We ran r²SCAN+rVV10 on Fm-3m CdO(100) on Fm-3m SrSe(100) and found that its work of interfacial separation is 0.71 J m⁻², its shortest interatomic distance across the interface is 2.64 angstrom and its interface dipole Δ is -0.10 eV.

When orthorhombic barium plumbate (Imma) is calculated with r²SCAN, the ΔE_hull is 0.0 meV atom⁻¹, the cohesive energy is 4.59 eV atom⁻¹, the crystal density is 8.26 g/cc and the DFT+SOC formation energy is -1.864 eV atom⁻¹. In the lab, BaPbO3 (perovskite type) shows a density of 8.352 g/cm³ (X-ray cell volume).